DFT results

| crystal | symmetry | system | method | remark | result |
|---|---|---|---|---|---|
| aluminum nitride | #136 | N self-interstitial, growth conditions most conducive to defect formation | r2SCAN with HSE06 band edges | - | formation energy at the VBM for charge state -3 17.01 eV |
| Ge$_{2}$Si$_{7}$C | #160 | - | PET-OMat-S (machine-learned potential) | - | frequency of the lowest Γ-point optical mode (negative values denote imaginary frequencies) 65.97 cm^-1 |
| Y6SiAs2Te3 | C2/m | - | r2SCAN+rVV10 | - | K$_{0}$ 73 GPa |
| Cs2MgVCl6 | P-3m1 | - | r2SCAN+U+rVV10 | - | electron band mass 8.50 m_e |
| Hf3Ti3Ni4Zn2 | I4mm | I4mm order with 78% unlike pairs | PET-OMat-S (machine-learned potential) | - | volume per atom 15.5 A^3/atom |
| BaSrPdAu | #38 | - | DFT-r2SCAN | - | ρλ along the worst axis 27.5 ×10⁻¹⁶ Ω m² |
| zinc molybdate | #2 | T/K = 300 | DFT-r2SCAN | - | phonon frequency at which cumulative κ$_{lat}$ reaches 50% of the total 39 cm^-1 |
| Sc$_{3}$Pt$_{2}$ | #164 | - | DFT-HSE06 | doubtful: it includes the strain energy of another functional's geometry | ΔH$_{f}$ -1.23 eV atom⁻¹ |
| BiFe(BO$_{3}$)$_{2}$ | #148 | - | r2SCAN+SOC | - | magnetocrystalline anisotropy constant 0.030 MJ/m³; magnetic anisotropy energy (MAE) 0.021 meV per magnetic atom |
| ScAlCO | #186 | C-site N, growth conditions most conducive to defect formation | r2SCAN with HSE06 band edges | further charges may be stable | formation energy at the VBM for charge state 0 1.08 eV |
| Ag$_{2}$ZnGa$_{3}$ | #25 | - | DFT-r2SCAN | - | free-carrier plasma energy without interband screening 7.62 eV; minimum unscreened plasma energy over polarizations 7.43 eV; lowest plasmon energy 12.48 eV; localised surface plasmon Q factor (−ε$_{1}$/ε$_{2}$) for 633 nm light 1.5; opaque-surface solar absorptance α$_{sol}$ 16 %; light transmittance τ$_{v}$ of a 10 nm layer 17 % |
| CrCoRu | P21/m | - | DFT-r2SCAN | - | magnetic moment per atom 0.08 Bohr magnetons per atom |